First-principles data

According to r2SCAN+rVV10, rhombohedral Ag1 F3 Mg1 (space group R-3c) has a net moment of 0.00 μB per atom.
According to r²SCAN, trigonal Fe2 Si1 (space group P-3m1) has a net moment of 0.00 μB per atom.
According to GGA-PBE, Ta5In3 (space group P4/mmm) has a net moment of 0.00 μB per atom.
At the GGA-PBE level, hexagonal B1 H4 K1 (space group P63mc) shows a net moment of 0.00 μB per atom.
According to r2SCAN+rVV10, InBr (space group Cmcm) has a net moment of 0.00 μB per atom.
According to GGA-PBE, cubic Ce1 Ir3 (space group Pm-3m) has a net moment of 0.00 μB per atom.
According to GGA-PBE, tetragonal B1 Be1 C1 Ta1 (space group P4/nmm) has a net moment of 0.00 μB per atom.
At the r2SCAN+rVV10 level, CsAuF4 (space group Immm) shows a net moment of 0.00 μB per atom.
According to r2SCAN+U, LaNiO2 (space group C2/m) has a net moment of 0.00 μB per atom.
According to r²SCAN, orthorhombic Ho2 Ni2 Pb1 (space group Cmmm) (remark: 4f moments left out) has a net moment of 0.00 μB per atom.
At the r2SCAN+rVV10 level, Cs2TiGe3O9 (space group P63/m) shows a net moment of 0.00 μB per atom.
At the r2SCAN+D4 level, WTe2 (space group P-6m2) shows a net moment of 0.00 μB per atom.
At the GGA-PBE level, elpasolite K2LiGaF6 (space group Fm-3m) shows a net moment of 0.00 μB per atom.
At the r²SCAN level, Ni2AsSe (space group P-6m2) shows a net moment of 0.00 μB per atom.
At the r²SCAN level, tetragonal B2 Fe5 Ta3 (space group P4/mbm) (remark: the magnetic order is undecided) shows a net moment of 0.04 μB per atom.
At the r²SCAN level, cubic Hg1 In1 Ti6 (space group Pm-3) shows a net moment of 0.00 μB per atom.
At the r²SCAN level, hexagonal Ga1 Pd2 Sn1 (space group P63/mmc) shows a net moment of 0.00 μB per atom.
At the r2SCAN+U level, LiMnRuO4 (space group Imma) shows a net moment of 0.29 μB per atom.
At the r2SCAN+D4 level, ScSI (space group Pmmn) shows a net moment of 0.00 μB per atom.
According to r2SCAN+rVV10, hexagonal Li1 Pb2 Rb1 Te3 (space group P-6m2) has a net moment of 0.00 μB per atom.
According to HSE06+D3, PbSnS3 (space group Pnma) has a net moment of 0.00 μB per atom.
At the r2SCAN+U level, monoclinic As1 Mo1 O9 Si2 (space group Pc) (remark: the magnetic order is undecided) shows a net moment of 0.00 μB per atom.
At the r²SCAN level, rutile-type OsO2 shows a net moment of 0.00 μB per atom.
According to GGA-PBE, cubic Ag2 Te1 (space group Im-3m) has a net moment of 0.00 μB per atom.
At the r2SCAN+rVV10 level, LuAgTe2 (space group Cc) shows a net moment of 0.00 μB per atom.
At the r2SCAN+U level, rhombohedral Cl8 Co1 Pd3 (space group R-3m) shows a net moment of 0.00 μB per atom.
At the r²SCAN level, cubic Fe3 Ta1 (space group Fm-3m) shows a net moment of 1.44 μB per atom.
According to r²SCAN, hexagonal Al3 B1 Ta2 Zr3 (space group P63/mcm) has a net moment of 0.00 μB per atom.
According to r²SCAN, InSe (space group I-42d) has a net moment of 0.00 μB per atom.
At the r²SCAN level, monoclinic Bi3 Na3 O8 (space group Pm) shows a net moment of 0.00 μB per atom.
According to r²SCAN, orthorhombic As2 Mn5 Se2 (space group Pccm) has a net moment of 0.00 μB per atom.
At the r2SCAN+rVV10 level, PrBi2O4I (space group P4/mmm) (remark: 4f moments left out) shows a net moment of 0.00 μB per atom.